Formula; Space group; Case; Functional; Result
PtGaAl₄(110) surface; I4₁/amd; film 4.2 angstroms in thickness; r2SCAN+SOC; workfunction 4.55 eV
C₁₇H₁₃NO₃; P-1; -; r2SCAN+rVV10; "electron effective mass me* at 11° to [011] 1.9 m_e; electron effective mass me* at 6° to [01−1] 6.1 m_e; effective mass of electrons at an angle of 9° to the normal of the (100) plane 13 m_e"